Within r2SCANh, Zn16PbGe8Si7As32 (space group P-4) is found to have a theoretical Eg (with SOC) of 1.33 eV, a volumetric mass density of 5.18 g/cm3 and an E_hull (compound itself excluded from the hull) of 9 meV atom⁻¹.
Al₁₆Ca₂Pt₉ (space group Immm) was studied in r²SCAN, where its theoretical Eg (with SOC) equals 0.00 eV.
CuLa₂Sn₂ (space group C2/m) was studied in r²SCAN, where its theoretical Eg (with SOC) equals 0.00 eV.
SrPdZrTe3 (space group P21/m) was studied in HSE, where its theoretical Eg (with SOC) equals 0.00 eV.
Within r²SCAN, In₄PtSr (space group Cmcm) is found to have a theoretical Eg (with SOC) of 0.00 eV.
Within HSE, a configurationally random alloy of W(Te₁₋ₓSeₓ)₂ (x = 0.25) (space group P6₃/mmc) is found to have a theoretical Eg (with SOC) of 1.13 eV, a theoretical smallest direct gap of 1.48 eV and a theoretical band gap bowing parameter of 0.23 eV.
Co₂TaTe₃ (space group P2₁/m) was studied in r2SCAN+rVV10, where its theoretical Eg (with SOC) equals 0.00 eV.
Within HSE, LaPd₂Sb (space group R3̄m) is found to have a theoretical Eg (with SOC) of 0.00 eV.
As₆PSn₄ (space group Cc) was studied in r2SCAN+rVV10, where its theoretical Eg (with SOC) equals 0.00 eV.
Within r2SCAN+rVV10, Bi₂CaGa (space group P4/nmm) is found to have a theoretical Eg (with SOC) of 0.00 eV.
Within r²SCAN, Ti6Ir2N (space group C2/m) is found to have a theoretical Eg (with SOC) of 0.00 eV.
Within r²SCAN, NbTa₅ (space group Cmmm) is found to have a theoretical Eg (with SOC) of 0.00 eV.
Within HSE, CuCoTe4 (space group C2/m) is found to have a theoretical Eg (with SOC) of 0.00 eV.
A configurationally random alloy of (ZnₓMg₁₋ₓ)₂PN₃ (x = 0.75) (space group Cmc2₁) was studied in HSE, where its theoretical Eg (with SOC) equals 4.41 eV, its smallest vertical energy gap at the Brillouin-zone points calculated equals 5.29 eV and its theoretical band gap bowing parameter equals 0.34 eV.
CsAcAu2Sb2 (space group P-3m1) was studied in r2SCAN+rVV10, where its theoretical Eg (with SOC) equals 0.00 eV.
PtV₈ (space group I4/mmm) was studied in r²SCAN, where its theoretical Eg (with SOC) equals 0.00 eV.